With r2SCAN, we obtain for GeAlGaO4 in Cc a volume of the unit cell (28 atoms) of 398.9 Å³.